DFT results

According to the Boltzmann equation for a metal (r²SCAN, scaled by Ziman's formula, with PBEsol's spin-orbit correction), TaZn2Al in P4/mmm (spin-orbit: if heavy) has an electrical resistivity due to phonon scattering at 77 K in the Ziman approximation, using r2SCAN with any correction for spin-orbit interaction of 0.95 μΩ·cm.